Computed values

BaYCuTe₃ (Cmcm)
functional: HSE06
conventional cell volume (24 atoms): 755.8 Å³

NaHfTi₂N₄ (R-3m)
functional: r²SCAN
conventional cell volume (hexagonal axes, 24 atoms): 263.5 Å³

Ba₃Mg₄La (P4/mmm)
functional: PET-OMAD-S (machine-learned potential)
conventional cell volume: 291.8 Å³
number of formula units Z: 1

InCuSc₂O₄ (P-6m2)
functional: r²SCAN
conventional cell volume: 108.0 Å³
number of atoms in the cell: 8
volume per atom: 13.50 Å³

RbAgSe (F-43m)
functional: PBE
conventional cell volume: 387.6 Å³
number of atoms in the cell: 12

BaV₂O₅(SeO₃) (Pnma)
functional: BLYP
conventional cell volume (48 atoms): 756.5 Å³
volume per atom: 15.76 Å³

cesium hexachlorotantalate(V) (P4₂/mcm)
functional: r²SCAN
conventional cell volume (Z = 2): 564.0 Å³
volume per atom: 35.25 Å³

ScAgZn₂ (F-43m)
functional: HISS
conventional cell volume (16 atoms): 270.7 Å³

AuAlPt₂F₁₂ (P-1)
functional: PET-MAD-S 1.6 (machine-learned potential)
conventional cell volume: 206.3 Å³
number of atoms in the cell: 16

Cs₂Cu₅Se₄ (Cmcm)
functional: r2SCAN+rVV10
conventional cell volume: 998.8 Å³
number of atoms in the cell: 44

Cd₃Zn₂S₂Te₃ (Imm2)
functional: PBEsol+SOC
conventional cell volume: 550.5 Å³
number of formula units Z: 2

NaCoPtO₄ (P4₁22)
functional: r²SCAN
conventional cell volume (Z = 4): 313.3 Å³